Ti5Sn (Cmmm); MACE-MPA-0 (machine-learned potential); V/N: 17.8 Å^3/atom
SrGeOS2 (P212121), at 600 K; r2SCAN; ω at 50% κ_ph accumulation: 38 cm^-1; ω at 90% κ_ph accumulation: 274 cm^-1
TaN(10-10) (P-6m2) on top of RuS2(100); r2SCAN+rVV10 (remark: this method failed a lab check: work of separation); work of separation: 0.646 J/m²
CeSiI (P-3m1); r2SCAN+rVV10; N_5d(E_F) of Ce in states/(eV·Ce atom): 0.31; N_4f(E_F) of Ce in states/(eV·Ce atom): 0.56; N_3p(E_F) of Si in states/(eV·Si atom): 0.16; N_5p(E_F) of I in states/(eV·I atom): 0.035
Mg3In2Sn2 (C2/m); r2SCAN; density of states at the Fermi energy: 0.31 per eV per atom
SrLaPd4In2 (P-6m2); r2SCAN; color coordinate L*: 73; redness (a*): 8; b* (CIELAB color): 5; CIELAB chroma: 9
MnPd5Zn4 (P4/mmm); r2SCAN; N_3d(E_F) of Mn in states/(eV·Mn atom): 0.23; N_4d(E_F) of Pd in states/(eV·Pd atom): 0.10; N_3d(E_F) of Zn in states/(eV·Zn atom): 0.007
KAs4O6I (P6/mmm); r2SCAN+rVV10; energy above the hull (EAH): 0.0 meV/atom; cohesive energy: 4.05 eV/atom; density: 4.29 g/cm3; formation energy E_f calculated with spin–orbit coupling (SOC): -1.400 eV/atom